- YAl3C3 (space group P63/mmc): r2SCAN meta-GGA unit cell volume 174.8 Å³, number of atoms in the cell 14
- Be (space group P63/mmc): OFR2 unit cell volume 15.92 Å³, number of atoms in the cell 2
- FePt2 intermetallic (space group I4/mmm): DFT (PBEsol) unit cell volume (6 atoms) 83.70 Å³
- Ba2In3GaP4 (space group P3m1): r²SCAN+rVV10 unit cell volume 267.0 Å³, number of atoms in the cell 10, volume per atom 26.70 Å³